TiTaRe4 [F-43m] by WC (remark: doubtful: it includes the strain energy of another functional's geometry) => formation energy per atom -0.11 eV atom⁻¹
monoclinic Al$_{2}$ZnAu$_{5}$ [C2/c, monoclinic] by r²SCAN => abs(C$_{Q}$) for Al 4.33 MHz, highest Al NQR frequency 1.15 MHz
orthorhombic Ce$_{5}$C$_{2}$Br$_{9}$ [Pnma, orthorhombic] by HSE06 => calculated minimum direct band gap 2.64 eV
monoclinic Ni$_{3}$O$_{5}$B [P2/m, monoclinic] by r²SCAN+U => cell volume per atom 9.1 Å³/atom
orthorhombic CuTe(001) on top of orthorhombic GeAsSe(001) by r²SCAN+rVV10 (remark: this method failed a lab check: work of separation) => work of separation 0.254 J/m^2
CaAuAl [Pnma] by r²SCAN => rms displacement u$_{rms}$ of Ca along [100] at T = 298 K 0.099 Å, rms displacement u$_{rms}$ of Ca along [010] at T = 298 K 0.096 Å, √⟨u_c²⟩ of Ca at 298 K 0.102 Å, rms displacement u$_{rms}$ of Au along [100] at T = 298 K 0.094 Å, rms displacement u$_{rms}$ of Au along [010] at T = 298 K 0.088 Å, √⟨u_c²⟩ of Au at 298 K 0.102 Å
Mn4NiPt5 [Pmmm] by r²SCAN => Bader partial charge averaged over Mn sites 0.97 e, Bader partial charge averaged over Ni sites 0.37 e, Bader partial charge averaged over Pt sites -0.85 e
hexagonal Bi$_{2}$SrO$_{6}$ [P6$_{3}$/mcm, hexagonal], free carriers (electrons) by HSE06+SOC => (S²σ/τ)_max at T = 300 K 2.6 ×10¹⁰ W/(m K² s), (S²σ/τ)_max at T = 600 K 7.4 ×10¹⁰ W/(m K² s), (S²σ/τ)_max at T = 900 K 14 ×10¹⁰ W/(m K² s)
hexagonal titanium silicon carbide [P6$_{3}$/mmc, hexagonal] by r²SCAN => B$_{0}$ 193 GPa [lab value: bulk modulus 206 GPa (MAX phase)]
monoclinic Ni$_{3}$Y [C2/m, monoclinic], Ta$_{\mathrm{Y}}$ (16-fold site), 1 out of 9 by r²SCAN => a-axis length 8.500 Å, cell parameter along the b axis 4.907 Å, c-axis length 8.477 Å, average distance from the impurity site to the 16 nearest atoms 2.908 Å, volume change per atom -1.629 %
trigonal ScAgP$_{2}$S$_{6}$ [P-31c, trigonal] by r²SCAN with the gap of HSE06, with independent particles => largest principal static electronic refractive index n(0) 2.62, effective single-oscillator energy 5.8 eV
BaPtH6 [R-3m] by r²SCAN => Ba 5p orbital occupancy per atom 6.0, occupied Ba 5p band center relative to the valence band maximum -11.18 eV, Pt 5d orbital occupancy per atom 8.8, occupied Pt 5d band center relative to the valence band maximum -2.52 eV, H 1s orbital occupancy per atom 1.3, occupied H 1s band center relative to the valence band maximum -2.20 eV
tetragonal Lu$_{2}$Ba$_{3}$O$_{7}$ [I4/mmm, tetragonal], (0 0 1) surface, top layer O, then Ba by r²SCAN => outward relaxation of surface O atoms relative to the slab center 0.10 Å
rhombohedral PuPmO$_{4}$ [R-3m, rhombohedral] by r²SCAN+U => formation energy per atom -3.48 eV atom⁻¹
trigonal CoAs$_{2}$O$_{6}$ [P-31m, trigonal], (10-11) surface, top layer half a layer of Co, then O, from the bulk band edges by HSE06 => surface ionization potential (IP) 8.88 eV
zinc-blende GaAs [F-43m], Ga on As's site next to Te on As's site by r²SCAN => binding energy E$_{b}$ for Ga$_{\mathrm{As}}$[0] + Te$_{\mathrm{As}}$[1+] -> (Ga$_{\mathrm{As}}$-Te$_{\mathrm{As}}$)[1+] (energy released on pairing) 0.14 eV, binding energy E$_{b}$ for Ga$_{\mathrm{As}}$[1-] + Te$_{\mathrm{As}}$[1+] -> (Ga$_{\mathrm{As}}$-Te$_{\mathrm{As}}$)[0] (energy released on pairing) 0.37 eV, binding energy E$_{b}$ for Ga$_{\mathrm{As}}$[2-] + Te$_{\mathrm{As}}$[1+] -> (Ga$_{\mathrm{As}}$-Te$_{\mathrm{As}}$)[1-] (energy released on pairing) 0.56 eV